Formula  Space group  Theory  Calculated bandgap [eV]
orthorhombic TaNi2B2  Cmc21, no. 36  r2SCAN  0.00